cubic InMgLa2 in Fm-3m
functional: r2SCAN
interband ε2 (0.5 eV): 11
interband ε2 (0.75 eV): 50
interband ε2 (1 eV): 47
interband ε2 (1.25 eV): 34
interband ε2 (1.5 eV): 28
interband ε2 (2 eV): 22